{"formula": "AlZn2CuTe4", "sg": "I-42m, tetragonal", "xc": "r2SCAN+rVV10", "formation energy relative to the convex hull [meV atom⁻¹]": 0.0, "E_coh per atom [eV per atom]": 3.12, "theoretical density [g/cm3]": 5.51, "formation energy with SOC [eV per atom]": -0.456}
{"formula": "CuLiF4", "sg": "C2/m, monoclinic", "xc": "r²SCAN", "atomic volume [Å3/atom]": 11}
{"formula": "Ga2MgSr2", "sg": "P4/mbm, tetragonal", "xc": "r²SCAN", "per-atom electron population of the occupied Ga(4s) states": 1.5, "centre of gravity of the occupied Ga 4s states with respect to the Fermi energy [eV]": -5.78, "per-atom electron population of the occupied Ga(4p) states": 3.0, "centre of gravity of the occupied Ga 4p states with respect to the Fermi energy [eV]": -1.34}
{"formula": "double perovskite TaInBa2O6", "xc": "G0W0@r2SCAN (with r2SCAN's spin-orbit coupling added)", "theoretical spin-orbit-corrected G0W0 minimum direct gap [eV]": 6.31, "theoretical difference between the direct and fundamental band gaps (G0W0+SOC) [eV]": 0.00}
{"formula": "CuZn3Au12", "sg": "Im-3m, cubic", "case": "biaxial ε_∥ = +2.4%, (001) plane", "xc": "r²SCAN", "theoretical electronic band gap [eV]": 0.0}
{"formula": "Ca2AuGa7", "sg": "P4mm", "case": "(100) surface", "xc": "r²SCAN", "surface energy γ [J m⁻²]": 0.9}
{"formula": "Ge2Sn2Si3C", "sg": "Amm2, orthorhombic", "xc": "r2SCAN+SOC", "atomic volume [Å3/atom]": 21}
{"formula": "CuAlCl4", "sg": "Pna21", "xc": "r2SCAN+rVV10", "remark": "without LO-TO splitting", "maximum zone-center phonon frequency (no LO-TO splitting) [cm-1]": 522}
{"formula": "C4O2Se4", "sg": "P21/c", "xc": "HSE06+D3", "theoretical E_g^dir [eV]": 3.513, "m_h* (harmonic average over directions) [m₀]": 3.752}
{"formula": "SiGe (75% Ge)/SiGe (28.125% Ge) interface, pseudomorphic on Si0.25Ge0.75(110)", "xc": "HSE06 + spin-orbit coupling", "conduction-band offset (Si0.71875Ge0.28125 minus Si0.25Ge0.75) [eV]": -0.304, "valence-band offset (Si0.25Ge0.75 minus Si0.71875Ge0.28125) [eV]": 0.284, "theoretical E_g(Si0.25Ge0.75) [eV]": 0.943, "theoretical E_g(Si0.71875Ge0.28125) [eV]": 0.923}
{"formula": "Ca2AlIn3O8", "sg": "Pm", "xc": "r²SCAN", "m_h* (harmonic average over directions) [m₀]": 2.189, "maximum phonon frequency at Γ (simulation cell) [cm-1]": 682.2}
{"formula": "InScRbTe3", "sg": "P21/m, monoclinic", "xc": "r2SCAN+rVV10", "d_NN(In–Te) [angstrom]": 2.83, "d_NN(Sc–Te) [angstrom]": 2.90, "d_NN(Rb–Te) [angstrom]": 3.59}
{"formula": "Ga3IrBa", "sg": "Pm-3m, cubic", "xc": "r²SCAN", "compression modulus [GPa]": 85}
{"formula": "ZnYPO", "sg": "P4/nmm, tetragonal", "xc": "r²SCAN", "formation energy relative to the convex hull [meV atom⁻¹]": 37, "E_coh per atom [eV per atom]": 5.01, "theoretical density [g/cm3]": 5.12}
{"formula": "Co2HfSi2", "sg": "I4/mmm, tetragonal", "xc": "revTPSS", "remark": "doubtful: it includes the strain energy of another functional's geometry", "ΔE_f [eV per atom]": -0.8}
{"formula": "ZrP2O6F2", "sg": "P-3m1, trigonal", "xc": "r2SCAN+rVV10", "ΔE_f [eV per atom]": -3.0}